formula; space group; theory; result
CdSiN2; I-42d; LDA; "volume of the unit cell 182.5 Å³; number of atoms in the cell 16"
SnO2; P6_222, #180; r2SCAN; volume of the conventional unit cell (9 atoms) 204.6 Å³
Pb3ZrO5; P2_1/c, #14; r2SCAN+rVV10; "unit-cell volume (Z = 4) 644.4 Å³; volume per atom 17.90 Å³"
ScAl2Si; I4/mmm, #139; PBEsol; "unit-cell volume 131.3 Å³; number of formula units Z 2"
Co2HfSi; P6_3/mmc, #194; r2SCAN+rVV10; "unit cell volume (8 atoms) 106.5 Å³; volume per atom 13.31 Å³"
LaO2; C2/m, #12; MACE-MPA-0 (machine-learned potential); "conventional cell volume 186.6 Å³; number of formula units Z 4"
Ca2VSi2O8; P4bm, #100; PBE+U; "volume of the unit cell 350.2 Å³; number of atoms in the cell 26"
ordered CdS0.2Te0.8; Imm2, #44; N12; "unit cell volume 648.8 Å³; number of atoms in the cell 20; volume per atom 32.44 Å³"
LaNbS4; I4_1/a, #88; optB88-vdW; cell volume V (24 atoms) 602.7 Å³
Mg2SiAl2; P2/m, #10; r2SCAN; "conventional cell volume 89.11 Å³; number of atoms in the cell 5"
SiSe2; C2, #5; MACE-MPA-0 (machine-learned potential); unit cell volume (Z = 8) 770.5 Å³
Sn(NH2)2; Cmc21; r2SCAN+rVV10; "unit-cell volume 293.4 Å³; number of atoms in the cell 28"
SrY2Te4; P2/m, #10; r2SCAN; "volume of the conventional unit cell 259.9 Å³; number of atoms in the cell 7"
RhCuAl; P3m1, #156; PET-OMat-S (machine-learned potential); "unit cell volume (Z = 1) 41.18 Å³; volume per atom 13.73 Å³"
MoSeTe; R3m, #160; PET-OMat-S+D3(BJ) (machine-learned potential); unit-cell volume (hexagonal axes, Z = 3) 196.3 Å³
BaPd2BiAs; P4mm, #99; r2SCAN; "conventional cell volume (5 atoms) 125.5 Å³; volume per atom 25.10 Å³"
La3Se4; R-3m, #166; rVV10; "volume of the conventional unit cell (hexagonal axes) 674.1 Å³; number of atoms in the cell 21; volume per atom 32.10 Å³"
GaAl5N6; Amm2, #38; r2SCAN; cell volume (24 atoms) 238.2 Å³
TaP; P-6m2, #187; PBEsol; "unit cell volume 31.00 Å³; number of formula units Z 1"
Mg2SiGeO6; Cm, #8; MACE-MPA-0 (machine-learned potential); "unit-cell volume 218.0 Å³; number of formula units Z 2"
Nd2InTe; Cmcm, #63; r2SCAN; conventional cell volume (Z = 4) 505.3 Å³
O3-NaScO2; -; r2SCAN; "conventional cell volume (hexagonal axes) 140.1 Å³; number of formula units Z 3"
double perovskite Cs2AgSbBr6; Fm-3m; SevenNet-l3i5 (machine-learned potential); "unit cell volume 1467 Å³; number of atoms in the cell 40"
Sr2GaNbO6; I4/m, #87; r2SCAN+U; "unit cell volume 245.2 Å³; number of atoms in the cell 20"